DFT results

CdI2-type VTe₂, ε_[0001] = +0.5%, uniaxial; rev-vdW-DF2+SOC; density of states within about 0.2 eV of the Fermi level 0.742 states/eV per atom; largest spin moment on one atom 0.803 μB; largest orbital moment on one atom, in size 0.011 μB
ordered CdTe₀.₅Se₀.₅ (#115), N_Te, at the chemical potential limit most favorable to the defect; r2SCAN+rVV10 with HSE06 band edges; formation energy with Fermi level at valence band top (charge +1) 3.98 eV; formation energy with Fermi level at valence band top (charge 0) 3.47 eV; formation energy with Fermi level at valence band top (charge -1) 3.53 eV
CaTa₄O₁₁(10-12) [P6₃22]/Cu₃TaTe₄(110) [P-43m]; r2SCAN+rVV10 with HSE06 band edges; valence offset (film less substrate) -3.40 eV; conduction offset (film less substrate) -0.0827 eV
Co1 Ge1 Mn2 (#123), ε_biax = +1.5% in the (001) plane; DFT-PBEsol; volume 12 Å³/atom
Cs1 I6 Sc1 Y1 (#5); r2SCAN+rVV10; energy of formation -1.5 eV/atom
Ba2 Nb1 Nd1 O6 (#225); DFT (r2SCAN); bulk modulus 141 GPa
O1 V1 (100) (#129), film thickness 4.2 Å; hybrid DFT (HSE06) (remark: doubtful: it includes the strain energy of another functional's geometry); surface energy 1.1 J/m2
Ni2 Rb1 S3 (#166); DFT (r2SCAN); electrons per atom (filled shells, Rb 4p) 6.0; band centre from the valence band top (filled shells, Rb 4p) -11.27 eV; electrons per atom (filled shells, Ni 3d) 8.7; band centre from the valence band top (filled shells, Ni 3d) -1.54 eV; electrons per atom (filled shells, S 3p) 4.7; band centre from the valence band top (filled shells, S 3p) -3.26 eV
CaHSBr (P63mc), (11-20) surface, 10.8 Å film; r2SCAN+SOC; computed band gap 4.6 eV
As5 Ca12 N2 (#12); r2SCAN+rVV10; magnetisation 0.065 T; spin polarisation at Fermi level 89 %
(In₂O₃)₀.₇₂₄(SiO₂)₀.₂₇₆ glass; r2SCAN with HSE06's shift (remark: a learned potential made the glass); refractive index at 633 nm 2.015
Au1 Li1 Pd1 (#115), 2/2 superlattice; DFT (r2SCAN); energy of formation -0.3 eV/atom
WMoS3Se (Cm), sheet, 2 layers; r2SCAN+D3(BJ); cleavage energy 0.5 J/m2
Au2 Ga2 In1 (10-10) (#194), a half-occupied layer of In termination above AuGa; DFT (r2SCAN); outer atoms move out from slab middle (In) -0.32 Å
Gd3 O4 (#31); DFT (r2SCAN); largest atomic moment 6.90 μB; magnetisation 0.00 T; lead of parallel spins over the best other order -16 meV per magnetic atom
Be1 Cd5 K12 Te11 (#1), V_Cd[0]; r2SCAN+rVV10; change of the net moment by a vacancy 0.00 μB
NaCl(100) [Fm-3m] on a Ba₂TiO₄(001) [P2₁/c] substrate; r2SCAN+rVV10; work of separation 0.486 J/m²; shortest distance across 2.28 Å; interface dipole 1.33 eV
F6 In1 Nb1 (#225); evGW0@PBEsol; computed smallest direct gap 8.128 eV
O1 Ti3 Zn1 (#221); r2SCAN+rVV10; shear modulus 56 GPa; Young's modulus 149 GPa
La3 Sn5 (#63), V_La[0], 4c site (0, 0.14, 0.25), under La-rich conditions; DFT (r2SCAN); defect formation energy 2.5 eV
(SnO₂)₀.₄₉(ZnO)₀.₄₀₆(In₂O₃)₀.₀₄₂(GeO₂)₀.₀₆₂ glass; r2SCAN+rVV10 (remark: a learned potential made the glass); harmonic heat capacity (100 K) 0.182 J/(g K); harmonic heat capacity (150 K) 0.265 J/(g K); harmonic heat capacity (200 K) 0.329 J/(g K); harmonic heat capacity (250 K) 0.377 J/(g K); harmonic heat capacity (300 K) 0.411 J/(g K); harmonic heat capacity (400 K) 0.456 J/(g K)
O4 Sr2 Zr1 (#55), Nb_Zr; r2SCAN with HSE06 band edges; transition level above valence band (0/-1) 4.91 eV; transition level below conduction band (0/-1) 0.20 eV
Ga2Po5 (I4/m); r2SCAN+rVV10 shifted to the HSE06 gap; refractive index at long wavelengths 4.19; electronic permittivity 17.6; refractive index at 589 nm 5.59; birefringence at long wavelengths 0.879; birefringence at 589 nm 1.436; onset of direct absorption at 1 per μm 1.05 eV
HfTi2N4 (Cmcm), electrons; HSE06+SOC; Seebeck coefficient at 600 K (doping 1e+18 per cm³) -12 μV/K; Seebeck coefficient at 600 K (doping 1e+19 per cm³) -16 μV/K; Seebeck coefficient at 600 K (doping 1e+20 per cm³) -45 μV/K; Seebeck coefficient at 600 K (doping 1e+21 per cm³) -34 μV/K
olivine-type Mg₂GeSe₄, Sb_Ge, at the chemical potential limit most favorable to the defect; r2SCAN with HSE06 band edges; formation energy with Fermi level in mid gap 0.85 eV
BaFeNiAs2 (I-4m2); DFT (r2SCAN); energy of formation -0.7 eV/atom
Cu1 F6 Li1 Ni1 (#102); r2SCAN+U; energy above hull 0.0 meV/atom; density 4.31 g/cm³
Pt1 S4 Zr1 (#10), uniaxially strained by +1% along [001], zero transverse strain; rVV10; energy relative to the unstrained cell 0.618 meV/atom; uniaxial stress, positive in tension 0.928 GPa
Au7 Li16 Na6 (#225), elements: metals; DFT (r2SCAN); energy of the cheapest swap of two unlike atoms 0.38 eV
CsKSnTe2Se (P-1); r2SCAN+rVV10; volume 40 Å³/atom
Al2 Ca3 In4 (#12); DFT (r2SCAN); bulk modulus 40 GPa
TeO3 (R-3c); DFT (r2SCAN); shear modulus 116 GPa; Young's modulus 259 GPa